{"compound": "cubic PdCu7", "space_group": "Fm-3m, cubic", "method": "DFT (r2SCAN)", "Bader partial charge averaged over Pd sites [e]": -0.43, "Bader partial charge averaged over Cu sites [e]": 0.06}
{"compound": "orthorhombic ScCoSn", "space_group": "Pnma, orthorhombic", "method": "DFT (r2SCAN)", "Bader partial charge averaged over Sc sites [e]": 1.52, "Bader partial charge averaged over Co sites [e]": -0.68, "Bader partial charge averaged over Sn sites [e]": -0.84}
{"compound": "monoclinic InGeF3", "space_group": "Cm, monoclinic", "method": "r2SCAN+rVV10", "Bader partial charge averaged over In sites [e]": 0.89, "Bader partial charge averaged over Ge sites [e]": 1.49, "Bader partial charge averaged over F sites [e]": -0.79}
{"compound": "triclinic Cu2NiTaO6", "space_group": "P1, triclinic", "method": "r2SCAN+U", "Bader partial charge averaged over Cu sites [e]": 1.32, "Bader partial charge averaged over Ni sites [e]": 1.39, "Bader partial charge averaged over Ta sites [e]": 3.00, "Bader partial charge averaged over O sites [e]": -1.17}
{"compound": "Sc2Pt2In3Ge", "space_group": "Cm", "method": "DFT (r2SCAN)", "Bader partial charge averaged over Sc sites [e]": 1.58, "Bader partial charge averaged over Pt sites [e]": -1.65, "Bader partial charge averaged over In sites [e]": 0.11, "Bader partial charge averaged over Ge sites [e]": -0.16}
{"compound": "tetragonal BaRh2GaSn", "space_group": "I4mm, tetragonal", "method": "DFT (r2SCAN)", "Bader partial charge averaged over Ba sites [e]": 1.28, "Bader partial charge averaged over Rh sites [e]": -0.73, "Bader partial charge averaged over Ga sites [e]": 0.11, "Bader partial charge averaged over Sn sites [e]": 0.07}
{"compound": "monoclinic CsThS3", "space_group": "C2/m, monoclinic", "method": "r2SCAN+rVV10", "Bader partial charge averaged over Cs sites [e]": 0.81, "Bader partial charge averaged over Th sites [e]": 2.38, "Bader partial charge averaged over S sites [e]": -1.06}
{"compound": "orthorhombic Pd3PtB", "space_group": "Imma, orthorhombic", "method": "DFT (r2SCAN)", "Bader partial charge averaged over Pd sites [e]": -0.03, "Bader partial charge averaged over Pt sites [e]": -0.39, "Bader partial charge averaged over B sites [e]": 0.48}
{"compound": "trigonal Sr3SeS2", "space_group": "P-3m1, trigonal", "method": "r2SCAN+rVV10", "Bader partial charge averaged over Sr sites [e]": 1.52, "Bader partial charge averaged over Se sites [e]": -1.49, "Bader partial charge averaged over S sites [e]": -1.53}
{"compound": "orthorhombic AlCrO4", "space_group": "Cmmm, orthorhombic", "method": "r2SCAN+U", "Bader partial charge averaged over Al sites [e]": 2.59, "Bader partial charge averaged over Cr sites [e]": 2.23, "Bader partial charge averaged over O sites [e]": -1.21}
{"compound": "monoclinic Cu2GaSe2S", "space_group": "Cc, monoclinic", "method": "DFT (r2SCAN)", "Bader partial charge averaged over Cu sites [e]": 0.50, "Bader partial charge averaged over Ga sites [e]": 1.16, "Bader partial charge averaged over Se sites [e]": -0.64, "Bader partial charge averaged over S sites [e]": -0.88}
{"compound": "chalcopyrite CuGaSe2", "method": "DFT (r2SCAN)", "Bader partial charge averaged over Cu sites [e]": 0.42, "Bader partial charge averaged over Ga sites [e]": 1.06, "Bader partial charge averaged over Se sites [e]": -0.74}
{"compound": "orthorhombic Ca2Fe2O5", "space_group": "Pbam, orthorhombic", "method": "r2SCAN+U", "Bader partial charge averaged over Ca sites [e]": 1.60, "Bader partial charge averaged over Fe sites [e]": 1.80, "Bader partial charge averaged over O sites [e]": -1.36}
{"compound": "trigonal Sr3CoTa2O9", "space_group": "P-3m1, trigonal", "method": "r2SCAN+U", "Bader partial charge averaged over Sr sites [e]": 1.65, "Bader partial charge averaged over Co sites [e]": 1.45, "Bader partial charge averaged over Ta sites [e]": 2.96, "Bader partial charge averaged over O sites [e]": -1.37}
{"compound": "monoclinic Fe2IrPt8", "space_group": "C2/m, monoclinic", "method": "DFT (r2SCAN)", "Bader partial charge averaged over Fe sites [e]": 0.98, "Bader partial charge averaged over Ir sites [e]": 0.12, "Bader partial charge averaged over Pt sites [e]": -0.26}
{"compound": "Bi12VO20", "space_group": "I23", "method": "r2SCAN+U", "Bader partial charge averaged over Bi sites [e]": 1.85, "Bader partial charge averaged over V sites [e]": 2.22, "Bader partial charge averaged over O sites [e]": -1.22}
{"compound": "rhombohedral LaSc2Cu2Ga2", "space_group": "R-3m, rhombohedral", "method": "DFT (r2SCAN)", "Bader partial charge averaged over La sites [e]": 1.50, "Bader partial charge averaged over Sc sites [e]": 1.38, "Bader partial charge averaged over Cu sites [e]": -0.86, "Bader partial charge averaged over Ga sites [e]": -1.28}
{"compound": "Mg4Pd3Ag", "space_group": "R-3m", "method": "DFT (r2SCAN)", "Bader partial charge averaged over Mg sites [e]": 1.58, "Bader partial charge averaged over Pd sites [e]": -1.70, "Bader partial charge averaged over Ag sites [e]": -1.22}
{"compound": "tetragonal Mn2Pd9Bi", "space_group": "P4/mmm, tetragonal", "method": "DFT (r2SCAN)", "Bader partial charge averaged over Mn sites [e]": 0.97, "Bader partial charge averaged over Pd sites [e]": -0.29, "Bader partial charge averaged over Bi sites [e]": 0.71}
{"compound": "monoclinic PuBr2Cl6", "space_group": "C2/c, monoclinic", "method": "r2SCAN+rVV10", "Bader partial charge averaged over Pu sites [e]": 2.23, "Bader partial charge averaged over Br sites [e]": 0.20, "Bader partial charge averaged over Cl sites [e]": -0.44}
{"compound": "orthorhombic SrMgN", "space_group": "Cmcm, orthorhombic", "method": "r2SCAN+rVV10", "Bader partial charge averaged over Sr sites [e]": 0.76, "Bader partial charge averaged over Mg sites [e]": 1.64, "Bader partial charge averaged over N sites [e]": -2.40}
{"compound": "tetragonal V3Pd2", "space_group": "I4/mmm, tetragonal", "method": "DFT (r2SCAN)", "Bader partial charge averaged over V sites [e]": 0.44, "Bader partial charge averaged over Pd sites [e]": -0.65}
{"compound": "Ca3Ni8Pt", "space_group": "R-3m", "method": "DFT (r2SCAN)", "Bader partial charge averaged over Ca sites [e]": 1.32, "Bader partial charge averaged over Ni sites [e]": -0.33, "Bader partial charge averaged over Pt sites [e]": -1.30}
{"compound": "orthorhombic BaSn2Bi", "space_group": "Cmcm, orthorhombic", "method": "r2SCAN+rVV10", "Bader partial charge averaged over Ba sites [e]": 1.17, "Bader partial charge averaged over Sn sites [e]": -0.29, "Bader partial charge averaged over Bi sites [e]": -0.59}
{"compound": "orthorhombic LaRu2Ga3", "space_group": "Cmcm, orthorhombic", "method": "DFT (r2SCAN)", "Bader partial charge averaged over La sites [e]": 1.49, "Bader partial charge averaged over Ru sites [e]": -0.76, "Bader partial charge averaged over Ga sites [e]": 0.01}
{"compound": "tetragonal Sr2Au5Ga3", "space_group": "P-4m2, tetragonal", "method": "DFT (r2SCAN)", "Bader partial charge averaged over Sr sites [e]": 1.47, "Bader partial charge averaged over Au sites [e]": -0.63, "Bader partial charge averaged over Ga sites [e]": 0.07}
{"compound": "orthorhombic Rb2NaTiF6", "space_group": "Immm, orthorhombic", "method": "r2SCAN+U", "Bader partial charge averaged over Rb sites [e]": 0.91, "Bader partial charge averaged over Na sites [e]": 0.90, "Bader partial charge averaged over Ti sites [e]": 2.19, "Bader partial charge averaged over F sites [e]": -0.82}
{"compound": "BaTa(BF4)F6", "space_group": "P2/c", "method": "DFT (r2SCAN)", "Bader partial charge averaged over Ba sites [e]": 1.81, "Bader partial charge averaged over Ta sites [e]": 3.30, "Bader partial charge averaged over B sites [e]": 2.52, "Bader partial charge averaged over F sites [e]": -0.76}
{"compound": "orthorhombic BaLaCuTe2S", "space_group": "Cmcm, orthorhombic", "method": "r2SCAN+rVV10", "Bader partial charge averaged over Ba sites [e]": 1.43, "Bader partial charge averaged over La sites [e]": 1.75, "Bader partial charge averaged over Cu sites [e]": 0.26, "Bader partial charge averaged over Te sites [e]": -1.09, "Bader partial charge averaged over S sites [e]": -1.25}
{"compound": "inverse Heusler Fe2CoGa", "method": "DFT (r2SCAN)", "Bader partial charge averaged over Fe sites [e]": 0.10, "Bader partial charge averaged over Co sites [e]": -0.28, "Bader partial charge averaged over Ga sites [e]": 0.08}
{"compound": "PdSe2", "space_group": "R-3m", "method": "r2SCAN+rVV10", "Bader partial charge averaged over Pd sites [e]": 0.32, "Bader partial charge averaged over Se sites [e]": -0.16}
{"compound": "orthorhombic ErSeI", "space_group": "Pmmn, orthorhombic", "method": "r2SCAN+rVV10", "Bader partial charge averaged over Er sites [e]": 1.90, "Bader partial charge averaged over Se sites [e]": -1.27, "Bader partial charge averaged over I sites [e]": -0.64}